DFT results

r2SCAN+D4 gives BiZnSrH (space group P3m1) a unit cell volume (4 atoms) of 88.96 Å³ and a volume per atom of 22.24 Å³. GGA-PBE predicts that ZnPb5S4Se2 (space group C2/m) has a cell volume V of 660.0 Å³ and a number of atoms in the cell of 24. GGA-PBE gives K3BP2 (space group C2/c) a conventional cell volume of 712.1 Å³ and a number of atoms in the cell of 24. r2SCAN+rVV10 gives La6SiS3Cl2 (space group C2/m) a conventional cell volume of 627.4 Å³ and a number of atoms in the cell of 24. GGA-PBEsol predicts that Al5InP2As4 (space group Pmm2) has a volume of the conventional unit cell of 274.3 Å³ and a number of atoms in the cell of 12. HSE06 gives CuIrMg4Ge2 (space group P-6m2) a unit-cell volume (8 atoms) of 138.4 Å³. OFR2 predicts that RhNiSi4 (space group R-3m) has a cell volume V (hexagonal axes, Z = 3) of 251.2 Å³ and a volume per atom of 13.95 Å³. GGA-PBEsol gives Al2GaInSc2N6 (space group C2) a volume of the unit cell (24 atoms) of 246.1 Å³ and a volume per atom of 10.25 Å³.